Computed values

PBEsol+DMFT gives Pt<sub>2</sub>Ni<sub>2</sub>GeSi in P4mm an electronic heat capacity coefficient γ of 1.680 mJ/(mol K²).

DFT-r2SCAN predicts that Zr<sub>3</sub>RhPd<sub>2</sub> in Cmmm has an energy above hull of 82 meV/atom, a cohesive energy of 5.78 eV/atom, a states at Fermi level of 0.98 per eV per atom, an unenhanced Sommerfeld coefficient of 13.86 mJ/(mol K²) and a density of 8.92 g/cm³.

DFT-r2SCAN predicts that W<sub>3</sub>FeB<sub>3</sub> in Cmcm has an energy above hull of 5 meV/atom, a cohesive energy of 7.11 eV/atom, a states at Fermi level of 0.37 per eV per atom, an unenhanced Sommerfeld coefficient of 6.02 mJ/(mol K²), a density of 14.69 g/cm³ and a formation energy with spin-orbit coupling of -0.358 eV/atom.

DFT-r2SCAN gives RbLuCu<sub>2</sub>P<sub>2</sub> in P-3m1 an energy above hull of 0.0 meV/atom, a cohesive energy of 4.08 eV/atom, a states at Fermi level of 0.12 per eV per atom, an unenhanced Sommerfeld coefficient of 1.74 mJ/(mol K²) and a density of 6.11 g/cm³.

r2SCAN, harmonic, at constant volume predicts that BaCuScS<sub>3</sub> in Cmcm has a harmonic heat capacity at 298 K by r2SCAN of 138.6 J/(mol K).

DFT-r2SCAN predicts that Mg8PtGa2 in C2/m has an energy above hull of 23 meV/atom, a cohesive energy of 2.57 eV/atom, a states at Fermi level of 0.27 per eV per atom, an unenhanced Sommerfeld coefficient of 7.0 mJ/(mol K²), a density of 4.08 g/cm³ and a formation energy with spin-orbit coupling of -0.287 eV/atom.

r2SCAN+rVV10, harmonic predicts that HfGe<sub>2</sub>MoTe<sub>3</sub>O<sub>2</sub>F<sub>16</sub> in C2 has a ratio of the lowest phonon gap's upper edge to its lower (1 if there is no gap) by r2SCAN of 1.03, a zero-point energy by r2SCAN of 54.7 meV per atom and a vibrational entropy at 298 K by r2SCAN of 675 J/(mol K).

r2SCAN+rVV10 gives Pt<sub>2</sub>Te<sub>3</sub> in R-3m an energy above hull of 0.0 meV/atom, a cohesive energy of 4.37 eV/atom, a states at Fermi level of 0.26 per eV per atom, an unenhanced Sommerfeld coefficient of 3.05 mJ/(mol K²), a density of 10.7 g/cm³ and a formation energy with spin-orbit coupling of -0.388 eV/atom.